{"formula": "tetragonal Ba3Sn2", "sg": "P4_32_12", "case": "carbon-on-tin substitution", "xc": "r²SCAN with HSE06 band edges", "transition level above valence band (+1/0) [eV]": 0.36, "transition level below conduction band (+1/0) [eV]": 0.40, "transition level above valence band (0/-1) [eV]": 0.59, "transition level below conduction band (0/-1) [eV]": 0.16}
{"formula": "orthorhombic MgCu2Ge", "sg": "Cmcm", "xc": "DFT (r2SCAN)", "mean Bader basin volume (Mg) [Å³]": 6.1, "mean Bader basin volume (Cu) [Å³]": 16.8, "mean Bader basin volume (Ge) [Å³]": 20.3}
{"formula": "tetragonal actinium oxide iodide", "sg": "P4/nmm", "xc": "r²SCAN+rVV10", "field gradient Vzz (I) [×10²¹ V/m²]": -3.85, "field gradient's asymmetry (I)": 0.00, "quadrupole coupling size (I) [MHz]": 64.1, "highest NQR line (I) [MHz]": 19.2}
{"formula": "monoclinic Ca2PuO5", "sg": "C2/c", "xc": "r²SCAN+U", "calculated band gap [eV]": 1.63}
{"formula": "monoclinic SrBiCuOSe2", "sg": "P2_1/m", "xc": "DFT (r2SCAN)", "electron density of states mass [m_e]": 1.7, "effective density of conduction states at 300 K [per cm³]": 5.8e+19, "distance to the next conduction band [eV]": 0.16, "hole mass [m_e]": 1.8, "hole density of states mass [m_e]": 3.3, "effective density of valence states at 300 K [per cm³]": 1.5e+20}
{"formula": "hexagonal Tb2OSeF2(10-10) surface", "sg": "P6_3/m", "xc": "DFT (r2SCAN)", "surface energy [J/m²]": 0.77}
{"formula": "rhombohedral TiGeO3", "sg": "R-3", "xc": "hybrid DFT (HSE06)", "calculated least direct gap [eV]": 2.30, "calculated band gap with spin-orbit coupling [eV]": 1.84}
{"formula": "cubic neodymium hexaboride", "sg": "Pm-3m", "xc": "r²SCAN+D4", "lattice constant a [Å]": 4.117, "experiment": "a = 4.126 Å (CaB6 type, single crystal, X-ray diffraction)"}
{"formula": "trigonal RbSrVBr6", "sg": "P-31c", "xc": "r²SCAN+U+rVV10", "electrons per atom (filled shells, Rb 4p)": 6.0, "band centre from the valence band top (filled shells, Rb 4p) [eV]": -9.30, "electrons per atom (filled shells, V 3d)": 3.4, "band centre from the valence band top (filled shells, V 3d) [eV]": -1.56, "electrons per atom (filled shells, Br 4p)": 5.6, "band centre from the valence band top (filled shells, Br 4p) [eV]": -1.56}
{"formula": "tetragonal La2HfN2Se2", "sg": "I4/mmm", "xc": "DFT (r2SCAN)", "electron density of states mass [m_e]": 1.0, "effective density of conduction states at 300 K [per cm³]": 2.5e+19, "distance to the next conduction band [eV]": 0.03, "hole mass [m_e]": 0.48, "hole density of states mass [m_e]": 0.85, "effective density of valence states at 300 K [per cm³]": 2e+19}
{"formula": "orthorhombic NbV2Si6", "sg": "C222", "xc": "hybrid DFT (HSE06)", "formation energy [eV per atom]": -0.54}
{"formula": "monoclinic In5Al2As4Sb3", "sg": "Cm", "case": "neutral arsenic-on-antimony antisite defect (next to 4 In), 28-atom cell, chemical potentials of the pure elements", "xc": "vdW-DF2", "remark": "doubtful: it includes the strain energy of another functional's geometry", "formation energy [eV]": -0.73}
{"formula": "monoclinic Ba4CePd3O12", "sg": "C2/m", "xc": "r²SCAN shifted to the HSE06 gap", "onset of direct absorption at 1 per μm [eV]": 3.50, "calculated onset above band gap [eV]": 0.08, "onset of direct absorption at 10 per μm [eV]": 3.81, "direct absorption at 589 nm [per μm]": 0.00, "efficiency of an ideal solar cell 0.5 μm thick by direct absorption [%]": 1.2}
{"formula": "tetragonal ZrRhAg2", "sg": "I4/mmm", "xc": "DFT (r2SCAN)", "resistivity times mean free path along worst axis [×10⁻¹⁶ Ω m²]": 42.3}
{"formula": "hexagonal NaLi2C12", "sg": "P6/mmm", "case": "spin-orbit: if heavy", "xc": "anisotropic Eliashberg theory in r²SCAN", "superconducting temperature by anisotropic Eliashberg theory in r2SCAN, with any correction for spin-orbit coupling [K]": 1.2}
{"formula": "Ca6LaZn2", "sg": "C2/m", "xc": "DFT (r2SCAN)", "elastic constant (C46) [GPa]": -2.4}